{"formula": "CuGaSe2", "sg": "P3m1", "xc": "r2SCAN", "vibrational free energy F_vib at T = 50 K [meV per atom]": 26, "vibrational free energy F_vib at T = 100 K [meV per atom]": 21, "vibrational free energy F_vib at T = 298 K [meV per atom]": -36, "vibrational free energy F_vib at T = 600 K [meV per atom]": -183, "vibrational free energy F_vib at T = 1000 K [meV per atom]": -438}
{"formula": "Zn2CuPt", "sg": "No. 139", "xc": "r2SCAN", "C_abs/V of a small sphere in water (400–700 nm) [μm²/μm³]": 26, "C_abs/V of a small sphere in water (700–1350 nm) [μm²/μm³]": 2.8}
{"formula": "CuLa3SiSe7", "sg": "No. 173", "xc": "r²SCAN+rVV10", "E_hull [meV per atom]": 0.0, "cohesive energy (E_coh) [eV atom⁻¹]": 5.08, "ρ [g/cm^3]": 5.81, "lab value": "density = 5.836 g/cm³ (hexagonal, calculated from X-ray cell)"}
{"formula": "Ag2RbH3", "sg": "No. 71", "xc": "PBEsol", "frequency of the lowest Γ-point optical mode (negative values denote imaginary frequencies) [1/cm]": -570.6}